Crystal	Space group	Functional	Result
Ba2Pt	R-3m, #166	r2SCAN	conventional cell volume (hexagonal axes, 9 atoms) 414.2 Å³
Ga7AlAs2Sb6	Pm, #6	PBEsol	conventional cell volume 434.5 Å³; number of formula units Z 1; volume per atom 27.16 Å³
barium triselenide	Cmcm, #63	PBEsol+D3(BJ)	conventional cell volume 480.7 Å³; number of formula units Z 4
ScTi3In3	P63/m	r2SCAN	conventional cell volume (Z = 2) 279.0 Å³; volume per atom 19.93 Å³